DFT results

Th2NiN3 (space group Immm) by r2SCAN -> volume of the conventional unit cell (Z = 2) 170.9 Å³
CdZn3SSe3 (space group P3m1) by PBEsol -> volume of the unit cell (8 atoms) 183.0 Å³
Tl4HgCd3Cl4 (space group I-42m) by r2SCAN -> unit-cell volume (24 atoms) 712.7 Å³
Ge3Te4 (space group R-3m) by r2SCAN+rVV10 -> unit-cell volume (hexagonal axes, Z = 3) 572.2 Å³
Pt2AuAg (space group P2/m) by PET-OMat-S (machine-learned potential) -> unit-cell volume (Z = 1) 66.00 Å³
SbPbS2 (space group P63/mmc) by PBEsol -> volume of the unit cell 210.8 Å³, number of atoms in the cell 8
Sn3Pb3Se2Te4 (space group C2/m) by PET-MAD-S 1.6 (machine-learned potential) -> conventional cell volume 776.8 Å³, number of formula units Z 2
TaZrCGe (space group P-6m2) by MACE-MPA-0 (machine-learned potential) -> cell volume V 121.5 Å³, number of atoms in the cell 8
Cd3Hg2S4Te (space group Imm2) by r2SCAN -> volume of the unit cell 547.8 Å³, number of atoms in the cell 20, volume per atom 27.39 Å³
PtSrSi2Ge (space group I4mm) by HSE06 -> unit cell volume (Z = 2) 191.1 Å³
CoTa4Si (space group I422) by r2SCAN+rVV10 -> unit cell volume (12 atoms) 187.0 Å³
C22H14N2O2S (space group C2/c) by r2SCAN+D3(BJ) -> unit cell volume (Z = 4) 1682 Å³
In2Al5As6P (space group R3m) by LDA -> conventional cell volume (hexagonal axes, 42 atoms) 982.5 Å³
AcCsTe2 (space group R-3m) by PET-OMat-S (machine-learned potential) -> volume of the unit cell (hexagonal axes) 563.8 Å³, number of atoms in the cell 12
BiNaH6 (space group R-3) by MACE-MPA-0 (machine-learned potential) -> unit-cell volume (hexagonal axes, Z = 3) 346.7 Å³, volume per atom 14.45 Å³
KHgF (space group P4/nmm) by SCAN -> cell volume V (Z = 2) 143.5 Å³, volume per atom 23.91 Å³
Cd2SnSiP4 (space group I-4) by r2SCAN+rVV10 -> cell volume V 369.1 Å³, number of atoms in the cell 16
Cd (space group R-3m) by optB88-vdW -> cell volume V (hexagonal axes, 3 atoms) 66.91 Å³, volume per atom 22.30 Å³
PtVO4 (space group I41md) by PBEsol (remark: not the ground state) -> volume of the unit cell (Z = 4) 246.5 Å³
Tl5PS4F2 (space group Amm2) by r2SCAN+rVV10 -> cell volume V 599.5 Å³, number of atoms in the cell 24
Mn2W3C (space group P4132) by r2SCAN -> volume of the conventional unit cell (Z = 4) 318.5 Å³
TiMnLaGe2 (space group I-4m2) by MACE-MPA-0 (machine-learned potential) -> unit cell volume (Z = 2) 198.4 Å³, volume per atom 19.84 Å³
GaBAsSb (space group Cc) by HISS -> unit cell volume 316.2 Å³, number of formula units Z 4
USbAs (space group I4/mmm) by r2SCAN+rVV10 -> unit cell volume (Z = 4) 296.3 Å³
α-Si3N4 (space group P31c) by r2SCAN -> unit-cell volume 292.6 Å³, number of formula units Z 4
GaBeCdLiO4 (space group Pc) by r2SCAN -> cell volume V (16 atoms) 171.2 Å³, volume per atom 10.70 Å³
AuV5 (space group Cmmm) by MACE-MPA-0 (machine-learned potential) -> cell volume V 169.0 Å³, number of formula units Z 2
In (space group P63/mmc) by PET-OMAD-S (machine-learned potential) -> conventional cell volume 102.6 Å³, number of atoms in the cell 4
ZnLiRbO2 (space group C2/m) by r2SCAN -> volume of the unit cell (20 atoms) 272.7 Å³
CsCuCd3Te4 (space group C222) by r2SCAN+rVV10 -> conventional cell volume 1239 Å³, number of formula units Z 4, volume per atom 34.41 Å³
Au2MnCd (space group Fm-3m) by r2SCAN -> cell volume (16 atoms) 284.0 Å³
fluorite-type HgF2 by HSE06 -> unit cell volume 172.4 Å³, number of formula units Z 4